At the r²SCAN level, trigonal GaPt9Y3B2 in #164 shows a colour CIELAB (L*) of 80, a colour CIELAB (a*) of -2, a colour CIELAB (b*) of 6 and a colour CIELAB (C*) of 7.

According to r2SCAN+rVV10, SbSeI in Pnma (at 600 K) has a frequency below which heat is carried (50%) of 33 cm-1 and a frequency below which heat is carried (90%) of 95 cm-1.

According to r²SCAN, huntite-type GdAl3B4O12 has a bulk modulus of 204 GPa.

According to r2SCAN+rVV10, TaS in P4/nmm has a volume of 15.5 Å³ per atom.

According to r²SCAN, tetragonal NpAcSrN4 in #107 has an electrons per atom (filled shells, Np 5f) of 3.8, a band centre from the valence band top (filled shells, Np 5f) of -1.92 eV, an electrons per atom (filled shells, N 2p) of 3.8 and a band centre from the valence band top (filled shells, N 2p) of -2.17 eV.

According to r²SCAN, tetragonal MgAs2 in #98 (remark: signs depend on the cell's orientation) has a piezoelectric strain coefficient (d14) of 2.1 pC/N.

At the r²SCAN level, monoclinic HgCu2GeSeTe3 in #8 (+2.4% biaxial strain in the (001) plane, other dimensions held) shows a mean distance to the nearest neighbour of 2.565 Å, a shortest distance from Hg to its first shell of neighbours of 2.832 Å and a longest distance from Hg to its first shell of neighbours of 2.899 Å.

At the r²SCAN level, Ag2CdSiS4 in Pmn21 (at 300 K) shows a frequency below which heat is carried (50%) of 22 cm-1 and a frequency below which heat is carried (90%) of 73 cm-1.

According to PBEsol, Rb2CuBi in Cmcm (remark: doubtful) has a hole mass (harmonic mean over directions) of 1.582 m_e.

According to r²SCAN, Li4Al3Ge3O12Br in P-43n has a largest longitudinal e of 0.22 C/m², a largest longitudinal d of 2.7 pC/N, a largest shear d of 4.7 pC/N, a size of hydrostatic d of 0.0 pC/N, a largest longitudinal g of 55.9 mV m/N and a largest thickness coupling k2 of 0.9 %.

According to HSE06, tetragonal InCu3Mg4 in #123 has a volume of 17.4 Å³ per atom.

At the r²SCAN level, orthorhombic AlZn2Ag5 in #55 shows a states at the Fermi level of 0.24 per eV per atom.